Calculated properties

According to r²SCAN, NiRh2Zn3 (space group P-3m1, No. 164) has an energy above the ground-state hull of 0.0 meV atom⁻¹, an E_coh of 3.72 eV atom⁻¹, a density of states at the Fermi level of 0.40 per eV per atom, a bare Sommerfeld coefficient of 5.70 mJ/(mol K²) and a theoretical density of 9.98 g/cm³.